O2S3Sb3 (#139)
functional: r²SCAN+rVV10
total solar absorptance of an opaque surface: 57 %
luminous transmittance of a 10 nm thick film: 39 %
width of the hyperbolic region: 0.00 eV
mean ε2 over 800–2500 nm (interband only, no Drude term): 12

AuNdSn (#186)
functional: DFT (r2SCAN)
total solar absorptance of an opaque surface: 47 %
luminous transmittance of a 10 nm thick film: 16 %
width of the hyperbolic region: 0.00 eV
mean ε2 over 800–2500 nm (interband only, no Drude term): 15

BaHfSe3 (#194)
functional: r²SCAN+rVV10
total solar absorptance of an opaque surface: 72 %
luminous transmittance of a 10 nm thick film: 65 %
width of the hyperbolic region: 0.00 eV
mean ε2 over 800–2500 nm (interband only, no Drude term): 5.2

Mn2AsO6 (P42/mnm)
functional: r²SCAN+U
total solar absorptance of an opaque surface: 72 %
luminous transmittance of a 10 nm thick film: 73 %
width of the hyperbolic region: 0.00 eV
mean ε2 over 800–2500 nm (interband only, no Drude term): 8.8

AuScSi (#186)
functional: DFT (r2SCAN)
total solar absorptance of an opaque surface: 49 %
luminous transmittance of a 10 nm thick film: 16 %
width of the hyperbolic region: 0.00 eV
mean ε2 over 800–2500 nm (interband only, no Drude term): 15

Nb3RhS6 (#2)
functional: DFT (r2SCAN)
total solar absorptance of an opaque surface: 54 %
luminous transmittance of a 10 nm thick film: 37 %
width of the hyperbolic region: 0.00 eV
mean ε2 over 800–2500 nm (interband only, no Drude term): 27

Cu2S (Imm2)
functional: DFT (r2SCAN)
total solar absorptance of an opaque surface: 68 %
luminous transmittance of a 10 nm thick film: 53 %
width of the hyperbolic region: 0.00 eV
mean ε2 over 800–2500 nm (interband only, no Drude term): 2.4

AsSeTb (#62)
functional: DFT (r2SCAN)
total solar absorptance of an opaque surface: 57 %
luminous transmittance of a 10 nm thick film: 34 %
width of the hyperbolic region: 0.00 eV
mean ε2 over 800–2500 nm (interband only, no Drude term): 16